Calculated properties

Co4Fe3Ga(101) surface [P4/mmm], FeGa termination above 2 Co by r²SCAN → work function Φ 4.36 eV
BaPdPt2 [P63/mmc], (0001) surface by r²SCAN → work function Φ 2.16 eV
Cu3Mg2Ni(10-11) surface [R-3m], a half-occupied layer of Mg termination above NiCu2 by r²SCAN → work function Φ 3.74 eV
CaGa4Ni(010) surface [Cmcm], a half-occupied layer of Ga termination above Ga by r²SCAN → work function Φ 4.18 eV
MoBe12 [I4/mmm], (100) surface, ending in Be over Be and 4 Be by r²SCAN → work function Φ 5.01 eV
GeH2Rb2(010) surface [P-1] by r²SCAN → work function Φ 2.00 eV
CuO6Ru2(001) surface [P4_2/mnm], RuO2 termination above CuO2 by r²SCAN → work function Φ 6.01 eV
Co2CsP2(100) surface [I4/mmm], 3.6 Å film by LDA → work function Φ 4.05 eV
C2Hf3P2(0001) surface [P-3m1] by r²SCAN → work function Φ 5.03 eV
C2Hf3N2Nb(0001) surface [R-3m], Hf termination above C by r²SCAN → work function Φ 4.61 eV
IrSn2(311) surface [Fm-3m], 5.7 Å film by PBEsol → work function Φ 4.54 eV
L10 AuCu(101) surface [P4/mmm], AuCu termination above AuCu by r²SCAN → work function Φ 4.97 eV
Y3Pd20P6 [Fm-3m], (110) surface, ending in Pd over Pd2P2, 4 Pd and Y3Pd6P2 by r²SCAN → work function Φ 4.74 eV
AgGaO4Pd(101) surface [Imma], a half-occupied layer of Ga termination above Ag by r²SCAN → work function Φ 5.20 eV
Al4La(110) surface [I4/mmm] by r²SCAN → work function Φ 3.79 eV
ScPdGa, (001) film, about 8 Å thick, with Al for the outermost Ga by PBEsol → work function Φ 4.30 eV